Simulation summary

r²SCAN gives ScTi2SnN in P4/mmm a unit cell volume (Z = 1) of 78.65 Å³ and a volume per atom of 15.73 Å³.
GGA-PBEsol gives Sr4HfGe3O12 in P-1 a unit cell volume (20 atoms) of 232.9 Å³.